Formula & Symmetry & Functional & Remark & Result \\
\hline
Co3Mn2Pd & P3m1, #156 & r²SCAN & another spin order may be lower & total magnetic moment per formula unit 9.63 Bohr magnetons \\
PdTi & Cmcm, #63 & r²SCAN & - & total magnetic moment 0.00 μB/formula unit \\
Pu5Si3 & I4/mcm, #140 & LDA (VWN) & - & total spin moment per formula unit 27.01 μB \\
CaCu5-type Co5La & - & LDA (VWN) & - & magnetic moment 6.60 μB/formula unit \\
Li2HgAl & F-43m & r²SCAN & - & magnetic moment 0.00 μB/formula unit \\
AuF8Rb2V & Immm, #71 & r²SCAN & another spin order may be lower & magnetic moment per formula unit 2.00 μB \\
ThNiP & P63/mmc & r²SCAN & - & magnetic moment 0.00 μB per formula unit \\
LiCeSn2Br8 & P2/m & r2SCAN+U & - & total magnetic moment per formula unit 1.00 Bohr magnetons \\
KLiO5Si2 & P21, #4 & r²SCAN & - & magnetic moment 0.00 μB/formula unit \\
MgO3Re & P-1, #2 & HSE06 & - & magnetic moment 0.00 μB per formula unit \\
AlCo4 & I4/m, #87 & r²SCAN & - & magnetic moment 6.5 μB/formula unit \\
FeNiS2 & Fd-3m, #227 & rVV10 & another spin order may be lower & net magnetic moment 2.22 μB per formula unit \\
palladium disulfide & C2/m, #12 & r2SCAN+rVV10 & - & net magnetic moment 0.00 μB per formula unit \\
Zr2Ti3CuSb3 & P63/mcm & r2SCAN+rVV10 & - & magnetic moment 0.00 μB per formula unit \\
Al4NiZn & I41/amd, #141 & r²SCAN & - & total magnetic moment 0.00 μB per formula unit \\
FeGaIrPd & F-43m, #216 & optB88-vdW & doubtful; another spin order may be lower & magnetic moment 3.34 μB per formula unit \\
N2Nb4Re & I4/mmm, #139 & r²SCAN & - & total spin moment 0.00 μB/formula unit \\
CsPb2Ta3O10 & Amm2 & r²SCAN & - & net magnetisation 0.00 μB per formula unit \\
Ag2CdVF7 & Imma & r²SCAN & another spin order may be lower & net magnetisation 2.00 μB per formula unit \\
ZrVGe & I4/mmm & r²SCAN & - & net magnetisation 0.00 μB per formula unit \\
Mo3S4 & P-1, #2 & r²SCAN & - & magnetic moment per formula unit 0.54 μB \\
CoHfSi2Zr & I-4m2, #119 & BEEF-vdW & another spin order may be lower & total magnetic moment per formula unit 1.21 μB \\
Cu3HgS3 & Pm & r²SCAN & - & magnetic moment 0.00 μB/formula unit \\
Nb2Ru3Zn & Cmmm, #65 & r²SCAN & - & net magnetic moment 0.00 μB per formula unit \\
Cl2CrGa2S2 & Cm, #8 & r²SCAN & - & net moment 0.00 μB/formula unit \\
Ge3IrMn2Sc3 & Amm2, #38 & r²SCAN & - & total magnetic moment 0.00 μB/formula unit \\
BeMnTe2 & Cm, #8 & PBEsol & not the ground state & magnetic moment per formula unit 4.99 μB \\
PdMnO2 & R-3m & LAK & another spin order may be lower & total spin moment 3.88 μB/formula unit \\
PdPt4Te8 & P-3m1 & r2SCAN+rVV10 & - & total magnetic moment 0.00 μB/formula unit \\
Co3O12Sr4Te & R-3, #148 & r2SCAN+U & - & total spin moment 0.00 μB per formula unit \\
INZn2 & Pnma, #62 & r²SCAN & - & magnetic moment 0.00 μB per formula unit \\
C8H8BNF2 & P21 & r2SCAN+D4 & - & total spin moment per formula unit 0.00 μB \\